First-principles data

FeNi9Sb2 (P4/mmm, #123) was studied in r2SCAN meta-GGA, where its electronic density of states N(E_F) with SO coupling equals 0.79 per eV per atom.
Hf5FeRu4 (P4/mmm) was studied in r2SCAN meta-GGA, where its electronic density of states N(E_F) with SO coupling equals 0.23 per eV per atom and its E_coh with spin-orbit coupling equals 6.64 eV atom⁻¹.
Ni14IrCu (Amm2, #38) was studied in r2SCAN meta-GGA, where its electronic density of states N(E_F) with SO coupling equals 1.16 per eV per atom and its E_coh with spin-orbit coupling equals 4.61 eV atom⁻¹.
Within r2SCAN meta-GGA, CaPb3 (Pm-3m, #221) is found to have an electronic density of states N(E_F) with SO coupling of 0.28 per eV per atom.